DFT results

Q: What does r2SCAN, against HSE06's band edges give for substitutional Si on the S site in B1 magnesium sulfide?
A: The defect emission peak energy is 1.33 eV and the classical carrier capture barrier ΔE_b is 0.69 eV.